Simulation summary

Within r2SCAN with HSE06 band edges, largely disordered CaRu on amorphous ZrO2 with 4.5 O/nm² between them (remark: a learned potential made the glass; doubtful) is found to have a Schottky barrier Φ<sub>p</sub> of 4.292 eV. Within r2SCAN with HSE06 band edges, the crystalline Nb<sub>3</sub>Ru–amorphous Al<sub>2</sub>O<sub>3</sub> interface (remark: a learned potential made the glass; doubtful) is found to have a Schottky barrier Φ<sub>p</sub> of 4.349 eV. amorphous Dy<sub>0.6</sub>Zr<sub>0.4</sub>O<sub>1.7</sub>/GaN was studied in r2SCAN with hybrid band edges (remark: a learned potential made the glass; 4f levels left out), where its ΔE<sub>v</sub> (barrier for holes) equals 1.328 eV. the crystalline TaTiN<sub>2</sub>–amorphous HfO<sub>2</sub> interface, interfacial oxygen 7 nm⁻² was studied in r2SCAN with HSE06 band edges (remark: a learned potential made the glass; doubtful), where its Schottky barrier Φ<sub>p</sub> equals 2.997 eV.